Computed values

Crystal; Space group; Case; Method; Remark; Result
PtS₂Cl₂; C2/m; +1.6% uniaxial strain along [010]; rVV10; -; "strain-induced change in total energy 1.585 meV/atom; uniaxial stress σ (positive in tension) 1.487 GPa"
Al₂PAs; Pmc2₁; +0.5% uniaxial strain along [100]; mBEEF; -; "strain-induced change in total energy 0.214 meV/atom; uniaxial stress σ (positive in tension) 0.661 GPa"
Li₃Cl₂At; Imm2; +2.4% biaxial strain in the (001) plane, other dimensions held; rev-vdW-DF2; -; "strain-induced change in total energy 3.788 meV/atom; ⟨σ_∥⟩ (tension positive) 1.016 GPa"
A15 Mo₃Pt; -; +2% biaxial strain in the (001) plane, other dimensions held; MACE-MPA-0 (machine-learned potential); -; "strain-induced change in total energy 22.99 meV/atom; ⟨σ_∥⟩ (tension positive) 10.76 GPa"
α-WB; I4₁/amd; +3% uniaxial strain along [100]; CHGNet 0.3.0 (machine-learned potential); -; "strain-induced change in total energy -0.165 meV/atom; uniaxial stress σ (positive in tension) 0.452 GPa"
PtCu₃; Pmm2; -3% uniaxial strain along [010], other dimensions held; MEAM (force field); doubtful: it relaxed to a cell whose proportions differ from the given one's by over 8%; "strain-induced change in total energy 9.174 meV/atom; uniaxial stress σ (positive in tension) -7.940 GPa"
Sn₂GeSi₉; P3m1; +2.4% uniaxial strain along [0001], other dimensions held; SevenNet-l3i5 (machine-learned potential); -; "strain-induced change in total energy 4.802 meV/atom; uniaxial stress σ (positive in tension) 2.724 GPa"
Mg₂La₂Pd; I4/mmm; -1.5% biaxial strain in the (001) plane; DFT (PBEsol); doubtful; strain-induced change in total energy 2.049 meV/atom
Co₃Al₂; P4/mmm; +0.5% biaxial strain in the (001) plane; MEAM (force field); -; "strain-induced change in total energy 0.474 meV/atom; ⟨σ_∥⟩ (tension positive) 1.299 GPa"
β-As₂Te₃; R3̄m; -4.5% uniaxial strain along [0001]; r²SCAN+D3(BJ); -; "strain-induced change in total energy 5.464 meV/atom; uniaxial stress σ (positive in tension) -1.439 GPa"
V₂MoO₈; Cmm2; -2.25% uniaxial strain along [010], other dimensions held; DFT (PBEsol); -; "strain-induced change in total energy 6.272 meV/atom; uniaxial stress σ (positive in tension) -6.892 GPa"
SrAl₂C₂; P3̄m1; +0.5% biaxial strain in the (0001) plane; DFT (PBEsol); -; "strain-induced change in total energy 0.578 meV/atom; ⟨σ_∥⟩ (tension positive) 1.479 GPa"
Na₂PbI₄; Cmmm; +1.2% biaxial strain in the (001) plane; DFT (PBEsol); -; "strain-induced change in total energy 0.682 meV/atom; ⟨σ_∥⟩ (tension positive) 0.236 GPa"
Ba₂Si₃O₈; P2₁; +1.5% biaxial strain in the (001) plane; PET-OMAD-S (machine-learned potential); -; "strain-induced change in total energy 2.059 meV/atom; ⟨σ_∥⟩ (tension positive) 1.361 GPa"
open-framework Si (Si24); -; +0.8% uniaxial strain along [010]; DFT (LDA); -; "strain-induced change in total energy 0.764 meV/atom; uniaxial stress σ (positive in tension) 1.443 GPa"
Al₂B₃N₅; I4̄m2; +2% biaxial strain in the (100) plane, other dimensions held; DFT (r2SCAN); -; "strain-induced change in total energy 13.87 meV/atom; ⟨σ_∥⟩ (tension positive) 14.67 GPa"
Hf₂ZrTiN₄; C2/m; +3% biaxial strain in the (100) plane; PET-MAD-S 1.6 (machine-learned potential); -; "strain-induced change in total energy 22.69 meV/atom; ⟨σ_∥⟩ (tension positive) 10.65 GPa"
anatase TiO₂; -; -3% biaxial strain in the (001) plane; Buckingham (force field); -; "strain-induced change in total energy 28.73 meV/atom; ⟨σ_∥⟩ (tension positive) -13.73 GPa"
TiS₃; Cmcm; +1.5% biaxial strain in the (010) plane; r²SCAN+rVV10; -; "strain-induced change in total energy 4.077 meV/atom; ⟨σ_∥⟩ (tension positive) 2.244 GPa"
zinc-blende SiGe; -; +3.6% uniaxial strain along [001]; GFN1-xTB (tight binding); -; "strain-induced change in total energy 7.335 meV/atom; uniaxial stress σ (positive in tension) 2.907 GPa"
CeIr₃; R3̄m; +1.6% uniaxial strain along [11-20]; PET-OMat-S (machine-learned potential); -; "strain-induced change in total energy 2.010 meV/atom; uniaxial stress σ (positive in tension) 2.480 GPa"
Z-phase TaCrN; -; -0.5% biaxial strain in the (100) plane; MACE-MPA-0 (machine-learned potential); -; "strain-induced change in total energy 0.730 meV/atom; ⟨σ_∥⟩ (tension positive) -2.109 GPa"
Ag₂Rh₅; I4/mmm; +2% uniaxial strain along [001]; PET-OMat-S (machine-learned potential); -; "strain-induced change in total energy 2.956 meV/atom; uniaxial stress σ (positive in tension) 3.129 GPa"
NaSr₂Fe₂N₃; C2/c; -1.5% uniaxial strain along [100]; PET-OMat-S (machine-learned potential); -; "strain-induced change in total energy 0.612 meV/atom; uniaxial stress σ (positive in tension) -0.790 GPa"